Simulation summary

harmonic phonons in HSE06 (as a correction to r²SCAN's) run on lithium metatitanate (Li2TiO3) [C2/m], element: Li finished: ω_upper/ω_lower of the lowest phonon gap (HSE06, 1 if none) = 1, ZPE (HSE06) = 71.9 meV/atom, vibrational entropy at 298 K (HSE06) = 94.8 J/(mol K), CV (298 K, harmonic, HSE06) = 111.0 J/(mol K), mean vibration frequency ⟨ω⟩ of lithium atoms at the HSE06 level = 337 1/cm, average force constant of lithium (HSE06) = 52.8 N/m [experimental value: Li2TiO3 (A): heat capacity 109.65 J/(mol K) (298 K); Li2TiO3 (C2/c): standard entropy 91.8 J/(mol K) (298.15 K)]
harmonic phonons in HSE06 (with PBEsol+U's Born charges) run on CuMg₃O₄ [I4/mcm], element: O finished: ω_upper/ω_lower of the lowest phonon gap (HSE06, 1 if none) = 1, ZPE (HSE06) = 68.9 meV/atom, vibrational entropy at 298 K (HSE06) = 124.8 J/(mol K), CV (298 K, harmonic, HSE06) = 152.0 J/(mol K), phonon band centre ωav of O at the HSE06 level = 434 1/cm, average force constant of oxygen (HSE06) = 189 N/m